DFT results

ScBr2Cl (C2/m) was studied in the RPA on formation and cohesion (on r2SCAN's orbitals), where its energy of formation from the elements within the RPA equals -2.09 eV per atom and its atomisation energy per atom within the random phase approximation (RPA) equals 3.95 eV per atom. Sn3Sr (I4/mmm) was studied in the RPA on formation and cohesion (on r2SCAN's orbitals) (remark: from white Sn), where its energy of formation from the elements within the RPA equals -0.458 eV per atom. Within the RPA on formation and cohesion (on r2SCAN's orbitals), Y4C7 (P2_1/c) is found to have an energy of formation from the elements within the RPA of -0.46 eV per atom and an atomisation energy per atom within the random phase approximation (RPA) of 6.54 eV per atom. Within the RPA on formation and cohesion (on r2SCAN's orbitals), SnPd (Pm-3m) (remark: from white Sn) is found to have an energy of formation from the elements within the RPA of -0.43 eV per atom. Within the RPA on formation and cohesion (on r2SCAN's orbitals), Al3BC3 (P6_3/mmc) is found to have an energy of formation from the elements within the RPA of -0.28 eV per atom and an atomisation energy per atom within the random phase approximation (RPA) of 5.51 eV per atom. Within the RPA on formation and cohesion (on r2SCAN's orbitals), CsSb (P2_12_12_1) is found to have an energy of formation from the elements within the RPA of -0.58 eV per atom.